{"compound": "Ba2MnO3F", "space_group": "P4/nmm", "system": "absolute temperature 300 K", "method": "r²SCAN+U", "third-order anharmonic force in classically sampled thermal configurations as a percent of the harmonic force": 19, "Γ_4ph as a percentage of Γ_total for heat-carrying phonons": 5, "coherences' conductivity κ_C as a percentage of total lattice thermal conductivity": 9}
{"compound": "LiNbO2", "space_group": "R3m", "system": "at 300 K", "method": "r2SCAN meta-GGA", "third-order anharmonic force in classically sampled thermal configurations as a percent of the harmonic force": 11, "Γ_4ph as a percentage of Γ_total for heat-carrying phonons": 18, "coherences' conductivity κ_C as a percentage of total lattice thermal conductivity": 1}
{"compound": "strontium copper oxide (SrCu2O3)", "space_group": "Cmmm", "system": "absolute temperature 600 K", "method": "r2SCAN meta-GGA", "third-order anharmonic force in classically sampled thermal configurations as a percent of the harmonic force": 28, "Γ_4ph as a percentage of Γ_total for heat-carrying phonons": 12, "coherences' conductivity κ_C as a percentage of total lattice thermal conductivity": 10}
{"compound": "magnesium tin germanide (Mg6Sn2Ge)", "space_group": "Immm", "system": "absolute temperature 300 K", "method": "r2SCAN meta-GGA", "third-order anharmonic force in classically sampled thermal configurations as a percent of the harmonic force": 21, "Γ_4ph as a percentage of Γ_total for heat-carrying phonons": 5, "coherences' conductivity κ_C as a percentage of total lattice thermal conductivity": 4}
{"compound": "CrSbS", "space_group": "P213", "system": "absolute temperature 300 K", "method": "r2SCAN meta-GGA", "third-order anharmonic force in classically sampled thermal configurations as a percent of the harmonic force": 17, "Γ_4ph as a percentage of Γ_total for heat-carrying phonons": 3, "coherences' conductivity κ_C as a percentage of total lattice thermal conductivity": 1}
{"compound": "aluminum phosphide (AlP)", "space_group": "P42/mnm", "system": "absolute temperature 600 K", "method": "r2SCAN meta-GGA", "third-order anharmonic force in classically sampled thermal configurations as a percent of the harmonic force": 24, "Γ_4ph as a percentage of Γ_total for heat-carrying phonons": 17, "coherences' conductivity κ_C as a percentage of total lattice thermal conductivity": 1}
{"compound": "Ba2HoRuO6", "space_group": "Fm-3m", "system": "at 300 K", "method": "r2SCAN meta-GGA", "third-order anharmonic force in classically sampled thermal configurations as a percent of the harmonic force": 16, "Γ_4ph as a percentage of Γ_total for heat-carrying phonons": 16, "coherences' conductivity κ_C as a percentage of total lattice thermal conductivity": 4}
{"compound": "Sm3WO6(BO3)", "space_group": "P63", "system": "absolute temperature 600 K", "method": "r2SCAN meta-GGA", "third-order anharmonic force in classically sampled thermal configurations as a percent of the harmonic force": 20, "Γ_4ph as a percentage of Γ_total for heat-carrying phonons": 10, "coherences' conductivity κ_C as a percentage of total lattice thermal conductivity": 33}
{"compound": "Cr4SiSe8", "space_group": "F-43m", "system": "absolute temperature 600 K", "method": "r2SCAN meta-GGA", "third-order anharmonic force in classically sampled thermal configurations as a percent of the harmonic force": 24, "Γ_4ph as a percentage of Γ_total for heat-carrying phonons": 7, "coherences' conductivity κ_C as a percentage of total lattice thermal conductivity": 4}
{"compound": "CaLaAsSe", "space_group": "R3m", "system": "absolute temperature 300 K", "method": "r²SCAN+rVV10", "third-order anharmonic force in classically sampled thermal configurations as a percent of the harmonic force": 17, "Γ_4ph as a percentage of Γ_total for heat-carrying phonons": 9, "coherences' conductivity κ_C as a percentage of total lattice thermal conductivity": 1}
{"compound": "NiZr2S4", "space_group": "Cm", "system": "at 300 K", "method": "r2SCAN meta-GGA", "third-order anharmonic force in classically sampled thermal configurations as a percent of the harmonic force": 18, "Γ_4ph as a percentage of Γ_total for heat-carrying phonons": 4, "coherences' conductivity κ_C as a percentage of total lattice thermal conductivity": 1}
{"compound": "Sr3ZnPdO6", "space_group": "R-3c", "system": "at 300 K", "method": "r2SCAN meta-GGA", "third-order anharmonic force in classically sampled thermal configurations as a percent of the harmonic force": 15, "Γ_4ph as a percentage of Γ_total for heat-carrying phonons": 11, "coherences' conductivity κ_C as a percentage of total lattice thermal conductivity": 24}
{"compound": "barium silver copper oxide (Ba4AgCuO6)", "space_group": "Cmcm", "system": "absolute temperature 600 K", "method": "r2SCAN meta-GGA", "third-order anharmonic force in classically sampled thermal configurations as a percent of the harmonic force": 27, "Γ_4ph as a percentage of Γ_total for heat-carrying phonons": 11, "coherences' conductivity κ_C as a percentage of total lattice thermal conductivity": 21}
{"compound": "Sr3TeS2", "space_group": "P-3m1", "system": "absolute temperature 600 K", "method": "r²SCAN+rVV10", "third-order anharmonic force in classically sampled thermal configurations as a percent of the harmonic force": 27, "Γ_4ph as a percentage of Γ_total for heat-carrying phonons": 14, "coherences' conductivity κ_C as a percentage of total lattice thermal conductivity": 6}
{"compound": "NiSbAsO6", "space_group": "P-31c", "system": "absolute temperature 300 K", "method": "r²SCAN+U", "third-order anharmonic force in classically sampled thermal configurations as a percent of the harmonic force": 11, "Γ_4ph as a percentage of Γ_total for heat-carrying phonons": 5, "coherences' conductivity κ_C as a percentage of total lattice thermal conductivity": 2}
{"compound": "L10 FePd", "space_group": "P4/mmm", "system": "at 600 K", "method": "r2SCAN meta-GGA", "third-order anharmonic force in classically sampled thermal configurations as a percent of the harmonic force": 23, "Γ_4ph as a percentage of Γ_total for heat-carrying phonons": 14, "coherences' conductivity κ_C as a percentage of total lattice thermal conductivity": 4}
{"compound": "magnesium manganese telluride (Mg4MnTe5)", "space_group": "I-4", "system": "absolute temperature 300 K", "method": "r²SCAN+rVV10", "third-order anharmonic force in classically sampled thermal configurations as a percent of the harmonic force": 23, "Γ_4ph as a percentage of Γ_total for heat-carrying phonons": 19, "coherences' conductivity κ_C as a percentage of total lattice thermal conductivity": 1}
{"compound": "FePS", "space_group": "P21/c", "system": "at 300 K", "method": "r2SCAN meta-GGA", "third-order anharmonic force in classically sampled thermal configurations as a percent of the harmonic force": 11, "Γ_4ph as a percentage of Γ_total for heat-carrying phonons": 5, "coherences' conductivity κ_C as a percentage of total lattice thermal conductivity": 0.00}
{"compound": "Mg2OS", "space_group": "Pmmn", "system": "absolute temperature 300 K", "method": "r2SCAN meta-GGA", "third-order anharmonic force in classically sampled thermal configurations as a percent of the harmonic force": 14, "Γ_4ph as a percentage of Γ_total for heat-carrying phonons": 13, "coherences' conductivity κ_C as a percentage of total lattice thermal conductivity": 5}
{"compound": "magnesium titanium oxide (MgTi2O5)", "space_group": "C2/c", "system": "absolute temperature 300 K", "method": "r2SCAN meta-GGA", "third-order anharmonic force in classically sampled thermal configurations as a percent of the harmonic force": 15, "Γ_4ph as a percentage of Γ_total for heat-carrying phonons": 6, "coherences' conductivity κ_C as a percentage of total lattice thermal conductivity": 11}
{"compound": "Y2SiCl2", "space_group": "P-3m1", "system": "at 600 K", "method": "r²SCAN+rVV10", "third-order anharmonic force in classically sampled thermal configurations as a percent of the harmonic force": 28, "Γ_4ph as a percentage of Γ_total for heat-carrying phonons": 13, "coherences' conductivity κ_C as a percentage of total lattice thermal conductivity": 3}
{"compound": "Na2SiO3", "space_group": "Cmc21", "system": "absolute temperature 300 K", "method": "r2SCAN meta-GGA", "third-order anharmonic force in classically sampled thermal configurations as a percent of the harmonic force": 16, "Γ_4ph as a percentage of Γ_total for heat-carrying phonons": 11, "coherences' conductivity κ_C as a percentage of total lattice thermal conductivity": 7}
{"compound": "double perovskite La2ZnMnO6", "system": "absolute temperature 300 K", "method": "r²SCAN+U", "third-order anharmonic force in classically sampled thermal configurations as a percent of the harmonic force": 14, "Γ_4ph as a percentage of Γ_total for heat-carrying phonons": 6, "coherences' conductivity κ_C as a percentage of total lattice thermal conductivity": 13}
{"compound": "BaSb2O6", "space_group": "P-31m", "system": "absolute temperature 600 K", "method": "r2SCAN meta-GGA", "third-order anharmonic force in classically sampled thermal configurations as a percent of the harmonic force": 18, "Γ_4ph as a percentage of Γ_total for heat-carrying phonons": 12, "coherences' conductivity κ_C as a percentage of total lattice thermal conductivity": 7}